DFT results

Within DFT-r2SCAN, KZnP (space group No. 194) is found to have a unit cell volume of 143.8 Å³ and a number of atoms in the cell of 6.